Computed values

[r2SCAN+rVV10] orthorhombic HgCu3TeI3 [C222_1, No. 20]: total spin moment per formula unit = 0.00 μB
[r2SCAN] tetragonal V7Nb5Sr8K4O36 [I-4m2, No. 119]: total magnetic moment = 0.00 μB per formula unit
[r2SCAN] hexagonal CrZrSi [P-62m, No. 189]: net moment = 1.9 μB/formula unit
[r2SCAN] triclinic Ir2PdF9 [P-1, No. 2]: net magnetic moment = 0.00 μB/formula unit
[HISS] triclinic C20H12N4NiS8 [P-1, No. 2] (remark: other calculations of this phase find no net moment): total spin moment = 2.00 μB/formula unit
[PBEsol] Rh3VAs4 [Pm]: magnetic moment = 0.46 μB per formula unit
[r2SCAN+U] tetragonal TiPdO2 [I-4, No. 82]: net moment = 0.00 μB/formula unit
[r2SCAN+rVV10] CoNiCu3 [I4mm] (remark: another spin order may be lower): magnetic moment = 2.44 μB per formula unit
[r2SCAN+rVV10] tetragonal MnSmSi [P4/nmm, No. 129] (remark: 4f moments left out): magnetic moment per formula unit = 0.00 μB
[r2SCAN] Na2Au2Sn [C2/c]: net magnetic moment = 0.00 μB/formula unit
[r2SCAN+rVV10] tetragonal Mn2ScSi2 [I4/mmm, No. 139] (remark: other calculations of this phase find no net moment): total magnetic moment per formula unit = 4.40 μB
[HSE06] rhombohedral AgF3 [R-3c, No. 167]: total magnetic moment = 0.00 μB per formula unit
[r2SCAN] orthorhombic Ni3Sc2Si4 [Cmce, No. 64]: net magnetic moment = 0.00 μB/formula unit
[HSE12s] trigonal Au2Co7 [P-31m, No. 162] (remark: another spin order may be lower): magnetic moment per formula unit = 15.36 μB
[r2SCAN] Sc4Be3Ge4 [P-6m2]: net magnetic moment = 0.00 μB per formula unit
[r2SCAN] hexagonal Hg5Sm3 [P-62m, No. 189] (remark: 4f moments left out): net magnetic moment per formula unit = 0.00 μB
[r2SCAN+U] monoclinic Co2Ge3O8 [C2/m, No. 12]: magnetic moment = 0.00 μB/formula unit
[r2SCAN+rVV10] Na3Se4 [P1]: net moment = 0.00 μB/formula unit
[r2SCAN] orthorhombic CuCaSi3 [Cmmm, No. 65]: total spin moment = 0.00 μB/formula unit
[vdW-DF3-opt2] AgNb3S6 [P-62m]: magnetic moment = 0.00 μB/formula unit
[PBEsol] tetragonal PtGe3O8 [P-42_1m, No. 113]: total magnetic moment = 0.00 μB/formula unit
[BEEF-vdW] hexagonal PrMg6Ca [P-6m2, No. 187] (remark: another spin order may be lower): net magnetic moment = 2.74 μB/formula unit
[PBEsol] γ′-Co4N: magnetic moment = 6.17 μB/formula unit
[PBEsol] hexagonal Pt2Co [P-62m, No. 189] (remark: another spin order may be lower): total spin moment per formula unit = 2.78 μB
[r2SCAN] alpha-V2C: total magnetic moment = 0.00 μB per formula unit
[r2SCAN] NaMn2FeO6 [Pmc21]: magnetic moment = 0.00 μB/formula unit
[r2SCAN+rVV10] trigonal CrTeCl [P3m1, No. 156] (remark: the magnetic order is undecided): total spin moment per formula unit = 3.0 μB
[r2SCAN] orthorhombic NiCo3Fe4 [Cmmm, No. 65] (remark: another spin order may be lower): net moment = 18.32 μB/formula unit
[r2SCAN+rVV10] rhombohedral Cu3Rb3As2 [R-3m, No. 166]: net moment per formula unit = 0.00 μB
[PBEsol] rhombohedral AlVO3 [R-3, No. 148] (remark: other calculations of this phase find no net moment): magnetic moment = 2.0 μB/formula unit
[r2SCAN] Cs6HgC48 [P6/mmm]: total spin moment = 0.00 μB per formula unit
[LDA] tetragonal Ru2GeTa [P4/mmm, No. 123]: net magnetic moment = 0.00 μB per formula unit